First-principles data

[DFT-PBEsol] Sb₂RuFeO₆ (Cm, No. 8): unit cell volume = 258.3 Å³, number of atoms in the cell = 20
[SevenNet-0 (machine-learned potential)] AuGaAlSb₃ (Imm2, No. 44): volume of the conventional unit cell (12 atoms) = 365.7 Å³
[DFT-r2SCAN] Zr6PtAs2 (P-62m): conventional cell volume (9 atoms) = 181.9 Å³
[DFT-PBE] L12 scandium trialuminide (Pm3̄m, No. 221): cell volume = 69.24 Å³, number of formula units Z = 1
[PET-OMAD-S (machine-learned potential)] Pb₂CGe (Pmn2₁, No. 31): unit cell volume = 192.8 Å³, number of formula units Z = 2
[DFT-r2SCAN] copper metasilicate (Pmma, No. 51): volume of the unit cell = 116.6 Å³, number of atoms in the cell = 10
[DFT-PBEsol] Al₃GaN₃P (Pm, No. 6): cell volume V = 101.5 Å³, number of atoms in the cell = 8
[DFT (LDA)] Pd₇Co (Fm3̄m, No. 225): cell volume = 441.8 Å³, number of atoms in the cell = 32
[SevenNet-l3i5 (machine-learned potential)] Ca2CdSe3 (Immm): volume of the conventional unit cell (Z = 2) = 325.7 Å³
[DFT-r2SCAN] Cs₂TeF₆ (Fm3̄m, No. 225): unit cell volume = 805.0 Å³, number of atoms in the cell = 36
[DFT-PBEsol] MoPd3Te2Se6 (P1): cell volume V (Z = 1) = 249.4 Å³, volume per atom = 20.78 Å³
[DFT-r2SCAN] KNCO (R3m, No. 160): volume of the conventional unit cell (hexagonal axes, 12 atoms) = 236.8 Å³